Simulation summary

When NdSm3S6 (space group P21/m) is calculated with r2SCAN+rVV10 shifted to the HSE06 gap, the RI at 589 nm (along a) is 2.69, the refractive index along the b axis at 589 nm is 2.72 and the n(589 nm, E ⊥ ab) is 2.73.
We ran DFT-r2SCAN on Ba3TiSn2O9 (space group P-3m1) and found that its E above hull is 0.0 meV atom⁻¹, its cohesive energy is 5.64 eV/atom, its density is 6.83 g/cm³ and its ΔE$_{f}$ with SOC is -2.776 eV/atom.